AsRhSb (space group P2$_{1}$, no. 4), non-spin-polarized; r2SCAN meta-GGA; density 8.38 g/cm3; cohesive energy per atom 4.12 eV per atom [lab value: AsRhSb (arsenopyrite, P21/c): density 8.55 g/cm³ (298 K)]
Li$_{3}$Nb$_{4}$O$_{12}$ (space group P1, no. 1); r2SCAN meta-GGA; density 4.51 g/cm3; E$_{compound}$ − E$_{competing}$ phases 87 meV atom⁻¹; cohesive energy per atom 6.06 eV per atom
BiLa$_{9}$P$_{6}$S$_{2}$ (space group P2/m, no. 10); r2SCAN meta-GGA; density 5.58 g/cm3; E$_{compound}$ − E$_{competing}$ phases 23 meV atom⁻¹; cohesive energy per atom 5.48 eV per atom; D(E$_{F}$) 0.24 per eV per atom
amorphous Si76Mg17Ti7 oxide; a learned potential; density 2.334 g/cm3; number density of atoms 68.456 atoms/nm³; ⟨CN_cation⟩ 4.135
Ge$_{2}$Ta$_{3}$Ti$_{3}$ (space group R$\bar{3}$, no. 148), superlattice, 2/2 stacking; r2SCAN meta-GGA; density 10.45 g/cm3; mean nearest-neighbour distance 2.600 Å; lattice parameter along the a axis 7.199 Å; lattice constant c 17.67 Å; average bond length from Ti to its 14 closest atoms 2.961 Å; average bond length from Ta to its 14 closest atoms 2.959 Å
C$_{6}$H$_{4}$F$_{4}$Br$_{2}$N$_{2}$ (space group P$\bar{1}$, no. 2); HSE06+D3; density 2.256 g/cm3; mean nearest-neighbour distance 1.291 Å; lattice parameter along the a axis 6.123 Å; unit cell dimension b 5.996 Å; lattice constant c 7.554 Å; avg. 1NN shell distance (Br site) 1.924 Å
Ge$_{3}$Y (space group Cmcm, no. 63); DFT-LDA; density 6.54 g/cm3; E$_{compound}$ − E$_{competing}$ phases -2 meV atom⁻¹; D(E$_{F}$) 0.30 per eV per atom
Se$_{7}$Sn$_{3}$TeTi (space group Cm, no. 8); r²SCAN+D3(BJ); density 5.716 g/cm3; mean nearest-neighbour distance 2.647 Å; lattice parameter along the a axis 12.47 Å; unit cell dimension b 7.633 Å; lattice constant c 9.045 Å; cell angle beta (conventional cell) 133.0 degrees
BaBi$_{2}$Mo$_{4}$O$_{16}$ (space group C2/c, no. 15); r²SCAN+rVV10; density 6.11 g/cm3; E$_{compound}$ − E$_{competing}$ phases -13 meV atom⁻¹; cohesive energy per atom 5.52 eV per atom
Mn$_{2}$Ni$_{9}$Pt (space group P4/mmm, no. 123); DFT (PBEsol); density 10.40 g/cm3; mean nearest-neighbour distance 2.480 Å; lattice parameter along the a axis 3.544 Å; lattice constant c 10.59 Å; mean distance between the manganese site and the 12 closest atoms 2.486 Å
Y2O2Te (space group C2/c); r2SCAN meta-GGA; density 5.77 g/cm3; cohesive energy per atom 6.50 eV per atom
LaLuO$_{6}$V$_{2}$ (space group P2$_{1}$, no. 4); r²SCAN+U; density 7.31 g/cm3; E$_{compound}$ − E$_{competing}$ phases 27 meV atom⁻¹
MgNSc$_{2}$ (space group Cmcm, no. 63); r2SCAN meta-GGA; density 3.07 g/cm3; E$_{compound}$ − E$_{competing}$ phases 58 meV atom⁻¹; cohesive energy per atom 4.69 eV per atom; D(E$_{F}$) 0.64 per eV per atom
I$_{4}$KP$_{3}$ (space group P$\bar{1}$, no. 2); r²SCAN+rVV10; density 3.78 g/cm3; E$_{compound}$ − E$_{competing}$ phases 40 meV atom⁻¹; cohesive energy per atom 2.59 eV per atom
double perovskite Ba2MgWO6 (space group Fm-3m); r2SCAN meta-GGA; density 7.21 g/cm3; E$_{compound}$ − E$_{competing}$ phases -54 meV atom⁻¹; cohesive energy per atom 6.08 eV per atom
inverse spinel Fe$_{2}$NiO$_{4}$ (space group Imma, no. 74); r²SCAN+U; density 5.34 g/cm3; E$_{compound}$ − E$_{competing}$ phases -29 meV atom⁻¹ [lab value: Fe2NiO4 (inverse spinel, Fd-3m): density 5.33 g/cm³ (powder)]
bixbyite O$_{3}$Sc$_{2}$, non-spin-polarized; r²SCAN+U; density 3.85 g/cm3 [lab value: O3Sc2 (Ia-3): density 3.864 g/cm³ (powder, given as specific gravity)]
MgPd4 (space group P213); r2SCAN meta-GGA; density 9.80 g/cm3; E$_{compound}$ − E$_{competing}$ phases 70 meV atom⁻¹; cohesive energy per atom 3.94 eV per atom; D(E$_{F}$) 0.88 per eV per atom
Fe$_{2}$Na$_{6}$O$_{5}$ (space group Cm, no. 8); r2SCAN meta-GGA; density 2.864 g/cm3; mean nearest-neighbour distance 2.068 Å; lattice parameter along the a axis 6.004 Å; unit cell dimension b 10.48 Å; lattice constant c 6.123 Å; cell angle beta (conventional cell) 97.39 degrees
Ca2Sc2O5 (space group Cmcm); r2SCAN meta-GGA; density 3.73 g/cm3; E$_{compound}$ − E$_{competing}$ phases 34 meV atom⁻¹; cohesive energy per atom 6.49 eV per atom
amorphous silicon yttrium aluminum oxynitride (Y/(Si+Y+Al) = 0.24, Al/(Si+Y+Al) = 0.06, N/(N+O) = 0.5); r²SCAN+rVV10 (remark: a learned potential made the glass); density 3.47 g/cm3
CFe$_{2}$ScSi (space group Cmcm, no. 63); r2SCAN meta-GGA; density 5.27 g/cm3; cohesive energy per atom 5.55 eV per atom; D(E$_{F}$) 0.356 per eV per atom
AgBiTe$_{2}$ (space group R$\bar{3}$m, no. 166); r²SCAN+rVV10; density 8.18 g/cm3; E$_{compound}$ − E$_{competing}$ phases 13 meV atom⁻¹; cohesive energy per atom 2.87 eV per atom [lab value: AgBiTe2 (phase not stated): density 8.14 g/cm³ (X-ray density)]
B$_{4}$Co$_{11}$Er$_{3}$ (space group P6/mmm, no. 191); r2SCAN meta-GGA; density 9.50 g/cm3; E$_{compound}$ − E$_{competing}$ phases 31 meV atom⁻¹